DFT-r2SCAN run on wurtzite BeS, T = 300 K finished: a-axis lattice thermal conductivity = 120 W/(m K), lattice contribution to the b-axis thermal conductivity = 120 W/(m K), κL,c = 120 W/(m K)
r2SCAN+rVV10 run on 1L-SnSe2/1L-HfS2 finished: interlayer binding energy per unit area = 13.2 meV/Å², interlayer distance d = 3.42 Å, interface dipole Δ = -0.0466 eV
r2SCAN+rVV10 with HSE06 band edges run on film of Cu3TaS4(110) [P-43m] on WS2(0001) [P63/mmc] finished: valence band lineup (Cu3TaS4 measured from WS2) = 0.34 eV, conduction band lineup (Cu3TaS4 measured from WS2) = 1.68 eV
PET-MAD-S 1.6 (machine-learned potential) run on Sr2CuN2 (space group I4/mmm) finished: V/N = 18.2 Å³/atom
DFT-r2SCAN run on VIr4Ga3 (space group I4/mmm) finished: bulk modulus −V(∂P/∂V) = 253 GPa
DFT-r2SCAN run on LaAg3Au (space group Imm2) finished: E_form = -0.33 eV/atom
DFT-r2SCAN run on La2Ag3GaAl4 (space group P-4m2) finished: shortest Ag–Al distance = 2.55 Å, shortest Ga–Al distance = 2.64 Å, shortest La–Al distance = 3.35 Å
DFT-r2SCAN run on tetragonal YC2 finished: a-axis CTE at 300 K = 13.2 ppm/K, αb (300 K) = 13.2 ppm/K, c-axis CTE at 300 K = 4.1 ppm/K [experiment: linear thermal expansion coefficient = 7 10⁻⁶/K (293 to 1273 K), linear thermal expansion coefficient = 11.1 10⁻⁶/K (298 K)]
DFT-r2SCAN run on Zr6N(2-1-11) surface (space group P-31m) finished: surface energy σ = 1.77 J/m^2
RPA+ on r2SCAN's orbitals run on monoclinic HfO2, interstitial aluminum (Al_i) diffusion, +3 charge state (remark: this method missed its lab check) finished: hopping barrier within the (1 0 0) plane = 2.57 eV
r2SCAN+U and HSE06 run on murdochite-type Ni6MnO8 finished: highest LO frequency of the IR-active modes = 651 cm-1
DFT-HSE06 run on PbBi2CdO6 (space group R3) finished: calculated band gap Eg = 2.94 eV
DFT-r2SCAN run on GdBi2O4I (space group P4/mmm) finished: largest local spin moment inside an integration sphere = 6.89 μB
PET-OMat-S (machine-learned potential) run on Hf4C2SbTe (space group P-6m2) finished: arithmetic mean of the Voigt and Reuss shear moduli = 80.48 GPa, E_VRH = 203.4 GPa, C11 = 231.0 GPa, C12 = 81.04 GPa, C13 = 109.3 GPa, C33 = 231.2 GPa
r2SCAN+rVV10 run on Cs6Ga13Ge13As8(311) surface (space group F-43m) finished: surface energy σ = 0.69 J/m^2
DFT-r2SCAN run on W2SeS3 (space group Pm) (remark: signs depend on the cell's orientation) finished: second harmonic generation (SHG) coefficient d12 = -21.9 pm/V, second harmonic generation (SHG) coefficient d11 = 20.6 pm/V, second harmonic generation (SHG) coefficient d33 = 5.25 pm/V, second harmonic generation (SHG) coefficient d32 = -1.56 pm/V, second harmonic generation (SHG) coefficient d31 = -1.06 pm/V, second harmonic generation (SHG) coefficient d13 = -0.11 pm/V
DFT-r2SCAN run on ZnCr2O7 (space group P21) finished: elastic stiffness C11 = 66.1 GPa, elastic stiffness C12 = 1.2 GPa, elastic stiffness C13 = 20.1 GPa, elastic stiffness C22 = 13.0 GPa, elastic stiffness C23 = 5.8 GPa, elastic stiffness C33 = 35.0 GPa
DFT-r2SCAN run on FeIr7 (space group Fm-3m), (211) surface finished: surface energy σ = 2.89 J/m^2
DFT-r2SCAN run on CaPd4In2Ga (space group R-3m) finished: hyperbolic bandwidth = 0.00 eV, average imaginary part of the interband relative permittivity (800–2500 nm) = 28
rev-vdW-DF2 run on Zr2O (space group P-31m) finished: electronic density of states near the Fermi level (within about 0.2 eV) = 0.465 states/eV per atom
RPBE run on Sr3Au4Ge4 (space group Immm), (114) surface finished: RPBE-calculated adsorption energy E_ads for OH = -0.80 eV, RPBE-calculated adsorption energy E_ads for CO = -0.24 eV, RPBE adsorption energy difference (OH minus CO) = -0.57 eV
r2SCAN with HSE06 band edges run on Ga3O3(PO4) (space group R3m), fluorine-for-oxygen substitution, Wyckoff position 9b at (0.21, 0.79, 0.77) finished: photoluminescence linewidth at 300 K for recombination of a valence-band hole with the defect in charge state 0 = 0.85 eV
r2SCAN+U run on HfV2MoO6(11-20) surface (space group R3), terminated by O over O, O and HfV2Mo and, on the other side, terminated by O over 2 O finished: averaged surface energy E_surf = 1.69 J/m^2, energy of occupied surface states above the valence band maximum = 0.28 eV, depth of empty surface states below the conduction band minimum = 0.12 eV, mean tensile surface stress averaged over in-plane directions = 0.8 N/m
r2SCAN+U run on Ni3Mn2Sb(PO4)6 (space group P1) finished: shortest P–O distance = 1.48 Å, shortest Ni–O distance = 1.91 Å, shortest Sb–O distance = 1.91 Å, shortest Mn–O distance = 1.97 Å
DFT-r2SCAN run on Mn16Ge3SbTe8 (space group Cmmm) finished: maximum local moment m_max = 4.07 μB, net magnetization = 0.00 T, magnitude of the spin polarisation of the Fermi-level density of states = 0.00 %, ferromagnetic stabilization energy relative to the lowest competing magnetic order = -307 meV per magnetic atom
r2SCAN+rVV10 run on C17H38N4O3 (space group P1) finished: effective mass of electrons at an angle of 4° to the crystallographic a axis = 3.8 m₀, effective mass of electrons at an angle of 17° to the crystallographic b axis = 20 m₀, me* at 6° from the ab-plane normal = 46 m₀
DFT-r2SCAN run on YNi3CuAl (space group P2/m) finished: E_form = -0.45 eV/atom
DFT-r2SCAN run on Ca2LaCu9 (space group R-3m) finished: imaginary part of the interband dielectric function at 0.5 eV = 108, imaginary part of the interband dielectric function at 0.75 eV = 77, imaginary part of the interband dielectric function at 1 eV = 47, imaginary part of the interband dielectric function at 1.25 eV = 26, imaginary part of the interband dielectric function at 1.5 eV = 15, imaginary part of the interband dielectric function at 2 eV = 11
DFT-r2SCAN run on Sc8CoPt2 (space group C2/m) finished: absolute local spin moment on Co including SOC = 1.15 μB
r2SCAN+rVV10 run on CsK3Te2 (space group Pmc21) finished: electron occupation of the 5p subshell per tellurium atom = 5.4, occupied Te 5p band centre relative to the VBM = -0.40 eV
optB86b-vdW run on Bi5HfO7(NO3)4F (space group P1) finished: theoretical density = 6.98 g/cm3
r2SCAN+rVV10 shifted to the HSE06 gap run on Rb2Y2HfSe6 (space group C2/m) finished: calculated absorption edge offset above Eg = 0.83 eV, optical absorption edge at 10 μm⁻¹ (direct transitions only) = 3.33 eV, α_dir(589 nm) = 0.00 per μm, maximum theoretical PV efficiency for a 0.5-micrometer-thick absorber (direct absorption only) = 2.1 %